First-principles data

Sr2PrSbO6 [P2_1/c] by DFT-r2SCAN => V/N 15 Å^3/atom
ordered Li3As0.5Sb0.5 [P-6m2] by HSE12s => V/N 18 Å^3/atom
SrYIn4 [I-4m2] by DFT-PBEsol => theoretical band-gap energy 0.0 eV
Ca3In2Ga3 [Cmcm] by DFT-r2SCAN => V/N 25 Å^3/atom
CoGeRuO6 [P-31c] by r2SCAN+U => bulk modulus B 159 GPa
CsAgP2O6 [P2_1/c] by DFT-r2SCAN => shear modulus of elasticity 13.2 GPa, Young's modulus E 35.4 GPa, Poisson's ratio 0.34, ρ 4.02 g cm⁻³, hydrostatic bulk modulus 35.3 GPa, universal anisotropy index A^U 1.5
RuIrO4 [Cmmm] by DFT-r2SCAN => highest spin moment in any atom-centred sphere 0.51 Bohr magnetons
Mg2RhIr [Fm-3m] by DFT-r2SCAN => electronic density of states N(EF) with SO coupling 0.64 per eV per atom, cohesive energy per atom with spin-orbit coupling (SOC) 4.13 eV atom⁻¹
CaMgGe [Pnma], at 300 K by DFT-r2SCAN => 50% quantile of the κL-weighted phonon frequency distribution for a 100 nm grain size 80 cm⁻¹, 90% quantile of the κL-weighted phonon frequency distribution for a 100 nm grain size 148 cm⁻¹
Ba3Rh2H12 [P-3m1] by DFT-r2SCAN => V/N 14 Å^3/atom
Hg3MoF6 [C2/m] by r2SCAN+U+rVV10 => site-resolved magnetic moment (Mo) 0.53 Bohr magnetons
TiPtAl [P63/mmc], +2.4% uniaxial strain along [11-20] by rev-vdW-DF2 => electronic density of states near the Fermi level (within about 0.2 eV) 0.694 states/eV per atom
CrSnIrO6 [P4_2nm] by r2SCAN+U => bulk modulus B 229 GPa
C10H7F2MnO2 [P-1] by r2SCAN+rVV10 shifted to the HSE06 gap => direct absorption edge (α = 1 μm⁻¹) 4.81 eV, theoretical onset energy in excess of the band gap Eg 0.14 eV, direct absorption edge (α = 10 μm⁻¹) 5.62 eV, α_direct at λ = 589 nm 0.00 per μm, ideal solar cell efficiency for a 0.5 μm thick absorber with direct absorption only 0.0 %
lanthanum orthoantimonate [P2_1/c] by r2SCAN shifted to the HSE06 gap => RI (long-wavelength limit) 1.97, high-frequency dielectric constant 3.89, real part of the complex refractive index at 589 nm 2.01, Δn (long-wavelength limit) 0.044, Δn at 589 nm 0.044, Abbe number (νd) 36
Sc2O2Te [I4/mmm], (103) surface, O-terminated, with Sc2Te beneath by DFT-r2SCAN => displacement of surface oxygen atoms away from the middle of the slab -0.03 angstrom